[MACE-MPA-0+D3(BJ) (machine-learned potential)] In2GaAlAs3P (Cm): unit cell volume = 398.4 Å³, number of formula units Z = 2
[HSE06] SnGeSi4 (Cm): unit cell volume = 271.2 Å³, number of formula units Z = 2
[r²SCAN+U] orthorhombic Li3Co2SbO6: unit cell volume (96 atoms) = 923.5 Å³
[MACE-MPA-0 (machine-learned potential)] Sc3Pd2Al3Ga (P-6): unit cell volume = 162.3 Å³, number of formula units Z = 1
[MACE-MPA-0 (machine-learned potential)] RbCdClBr2 (P21/m): unit cell volume = 346.3 Å³, number of formula units Z = 2
[GFN1-xTB (tight binding)] trititanium pentoxide (Ti3O5) (C2/m): unit cell volume (32 atoms) = 317.8 Å³
[r2SCAN] HfZr2Mg3 (I4/mmm): unit cell volume = 515.8 Å³, number of formula units Z = 4
[PBE] RbYbI3 (Pnma): unit cell volume (Z = 4) = 877.8 Å³, volume per atom = 43.89 Å³
[LDA] Cu3In (P63/mmc): unit cell volume = 105.0 Å³, number of formula units Z = 2
[PET-OMat-S (machine-learned potential)] Cs2InBiBrCl5 (I4mm): unit cell volume (Z = 2) = 787.2 Å³, volume per atom = 39.36 Å³
[PBEsol] SnGe3Si2N8 (R3m): unit cell volume (hexagonal axes) = 417.6 Å³, number of formula units Z = 3
[WC] ScPb2TaO6 (P4/mmm): unit cell volume (10 atoms) = 132.7 Å³